1. DyThNi4 (space group Pmmm, #47): r2SCAN (remark: 4f moments left out; the magnetic order is undecided) energy advantage of parallel spin alignment over the best alternative arrangement -2.3 meV per magnetic atom